Crystal  Theory  ε_d [eV]  E_exch with layer 2 (minimum) [eV]
Pt/Pd/Ir(111) surface (T = 110 °C)  RPBE  -2.13  0.04